DFT results

Within r²SCAN+rVV10 shifted to the HSE06 gap, Cd2ZnSe2S (space group Cmc2_1, No. 36) is found to have a calculated optical absorption onset relative to E_g of 0.07 eV, a direct optical absorption onset E_onset at 10 μm⁻¹ of 3.48 eV, a direct contribution to the absorption coefficient at 589 nm of 1.2 per μm and an ideal solar cell efficiency for a 0.5 μm thick absorber with direct absorption only of 20.1 %.
Within r²SCAN+rVV10 shifted to the HSE06 gap, Ca2PI (space group R-3m, No. 166) is found to have a calculated optical absorption onset relative to E_g of 0.33 eV, a direct optical absorption onset E_onset at 10 μm⁻¹ of 2.99 eV, a direct contribution to the absorption coefficient at 589 nm of 0.00 per μm and an ideal solar cell efficiency for a 0.5 μm thick absorber with direct absorption only of 7.6 %.
Within r²SCAN shifted to the HSE06 gap, YAgSn2S4 (space group P2/m) is found to have a calculated optical absorption onset relative to E_g of 0.72 eV, a direct optical absorption onset E_onset at 10 μm⁻¹ of 2.30 eV, a direct contribution to the absorption coefficient at 589 nm of 3.9 per μm and an ideal solar cell efficiency for a 0.5 μm thick absorber with direct absorption only of 17.0 %.
Ba2AmWO6 (space group C2/m, No. 12) was studied in r²SCAN+U shifted to the HSE06 gap, where its calculated optical absorption onset relative to E_g equals 0.19 eV, its direct optical absorption onset E_onset at 10 μm⁻¹ equals 1.24 eV, its direct contribution to the absorption coefficient at 589 nm equals 8.1 per μm and its ideal solar cell efficiency for a 0.5 μm thick absorber with direct absorption only equals 26.2 %.
Within r²SCAN+U shifted to the HSE06 gap, AlVO3 (space group P1, No. 1) is found to have a calculated optical absorption onset relative to E_g of 0.65 eV, a direct optical absorption onset E_onset at 10 μm⁻¹ of 3.07 eV, a direct contribution to the absorption coefficient at 589 nm of 0.00 per μm and an ideal solar cell efficiency for a 0.5 μm thick absorber with direct absorption only of 6.4 %.
Ca3Mg2Cu2P4 (space group P-3m1, No. 164) was studied in r²SCAN shifted to the HSE06 gap, where its calculated optical absorption onset relative to E_g equals 1.07 eV, its direct optical absorption onset E_onset at 10 μm⁻¹ equals 2.60 eV, its direct contribution to the absorption coefficient at 589 nm equals 1.8 per μm and its ideal solar cell efficiency for a 0.5 μm thick absorber with direct absorption only equals 8.0 %.
CdMnSe2 (space group P3m1, No. 156) was studied in r²SCAN+rVV10 shifted to the HSE06 gap, where its calculated optical absorption onset relative to E_g equals 0.06 eV, its direct optical absorption onset E_onset at 10 μm⁻¹ equals 3.27 eV, its direct contribution to the absorption coefficient at 589 nm equals 0.00 per μm and its ideal solar cell efficiency for a 0.5 μm thick absorber with direct absorption only equals 14.8 %.
Within r²SCAN+rVV10 shifted to the HSE06 gap, KAgSe2 (space group C2/c, No. 15) is found to have a calculated optical absorption onset relative to E_g of 0.17 eV, a direct optical absorption onset E_onset at 10 μm⁻¹ of 2.04 eV and an ideal solar cell efficiency for a 0.5 μm thick absorber with direct absorption only of 24.5 %.
Bi2CuVO7 (space group P-1, No. 2) was studied in r²SCAN shifted to the HSE06 gap, where its calculated optical absorption onset relative to E_g equals 0.32 eV, its direct optical absorption onset E_onset at 10 μm⁻¹ equals 1.18 eV, its direct contribution to the absorption coefficient at 589 nm equals 9.9 per μm and its ideal solar cell efficiency for a 0.5 μm thick absorber with direct absorption only equals 19.5 %.
TaNSe (space group R-3m, No. 166) was studied in r²SCAN+rVV10 shifted to the HSE06 gap, where its calculated optical absorption onset relative to E_g equals 0.67 eV, its direct optical absorption onset E_onset at 10 μm⁻¹ equals 1.52 eV, its direct contribution to the absorption coefficient at 589 nm equals 15 per μm and its ideal solar cell efficiency for a 0.5 μm thick absorber with direct absorption only equals 11.8 %.
Within r²SCAN+U+rVV10 shifted to the HSE06 gap, TlCaFe2Br8 (space group P1, No. 1) is found to have a calculated optical absorption onset relative to E_g of 0.93 eV, a direct optical absorption onset E_onset at 10 μm⁻¹ of 3.29 eV, a direct contribution to the absorption coefficient at 589 nm of 0.00 per μm and an ideal solar cell efficiency for a 0.5 μm thick absorber with direct absorption only of 7.6 %.
RbInNpCl6 (space group P42nm) was studied in r²SCAN+rVV10 shifted to the HSE06 gap, where its calculated optical absorption onset relative to E_g equals 0.00 eV, its direct optical absorption onset E_onset at 10 μm⁻¹ equals 2.51 eV, its direct contribution to the absorption coefficient at 589 nm equals 0.00 per μm and its ideal solar cell efficiency for a 0.5 μm thick absorber with direct absorption only equals 12.5 %.